Simulation summary

We ran DFT-r2SCAN on Pt3Pd3Hf2 in Pmmm and found that its energy of formation is -1.0 eV/atom.
We ran DFT-r2SCAN on Rh2SbTe in P-6m2 (remark: metallic, and in good metals electrons carry most of the heat) and found that its bulk over shear modulus is 2.83, its longitudinal sound speed is 4.68 km/s, its transverse sound speed is 2.29 km/s, its mean sound speed is 2.58 km/s, its Debye temperature is 285 K and its minimum lattice thermal conductivity is 0.71 W/(m K).
We ran DFT-r2SCAN on Ti2MoGe in P4/mmm and found that its field gradient Vzz (Ti) is -1.47 ×10²¹ V/m², its field gradient's asymmetry (Ti) is 0.00, its quadrupole coupling size (Ti) is 8.77 MHz, its highest NQR line (Ti) is 1.88 MHz, its field gradient Vzz (Mo) is 8.59 ×10²¹ V/m² and its field gradient's asymmetry (Mo) is 0.00.
When PdMg2Sr in Cmcm is calculated with DFT-r2SCAN, the width of hyperbolic range is 0.00 eV and the mean interband ε2 from 800 to 2500 nm is 34.
When ZrCuRbTe3 in Cmcm is calculated with r2SCAN+rVV10, the density is 5.68 g/cm³, the energy above competing phases is -33 meV/atom and the cohesive energy is 4.01 eV/atom.
We ran r2SCAN+rVV10 on CrNiTe4 in P2/m and found that its volume is 25 Å³/atom.
When RhSrBN in P4/nmm is calculated with DFT-r2SCAN, the volume is 14 Å³/atom.
When VTa4Si3 in I4/mcm is calculated with DFT-r2SCAN, the shear modulus is 126 GPa, the Young's modulus is 318 GPa, the Poisson ratio is 0.26, the density is 11.8 g/cm³, the hydrostatic bulk modulus is 224 GPa and the universal anisotropy index is 0.18.
We ran r2SCAN shifted to the HSE06 gap on CuBa3Sb2O9 in C2/m and found that its refractive index at long wavelengths is 2.11, its electronic permittivity is 4.46, its refractive index at 589 nm is 2.25, its birefringence at long wavelengths is 0.049, its birefringence at 589 nm is 0.100 and its onset of direct absorption at 1 per μm is 2.04 eV.
We ran r2SCAN+SOC on holes in Au3SnP7 in P21/m (remark: The undoped crystal's own electrons and holes change the coefficient by 10 μV/K or more up to 10¹⁹ per cm³ at 300 K, up to 10²⁰ at 600 K and up to 10²⁰ at 900 K, and the second set's often at heavier doping and lower temperature too. Those values, of which some even have their sign reversed, hang on the gap, and on giving electrons and holes the same relaxation time. r2SCAN usually makes a gap too narrow. HSE06 gives these bands a gap of 0.47 eV) and found that its Seebeck coefficient at 600 K (doping 1e+18 per cm³) is -19 μV/K, its Seebeck coefficient at 600 K (doping 1e+19 per cm³) is 66 μV/K, its Seebeck coefficient at 600 K (doping 1e+20 per cm³) is 177 μV/K and its Seebeck coefficient at 600 K (doping 1e+21 per cm³) is 48 μV/K.
We ran r2SCAN+rVV10 on P21/m ZrS3(001) on P4mm BaTiO3(100) and found that its work of separation is 0.404 J/m² and its shortest distance across is 3.31 Å.
We ran r2SCAN+D3(BJ) on In4TeSeS2 in P1 and found that its energy of formation is -0.6 eV/atom.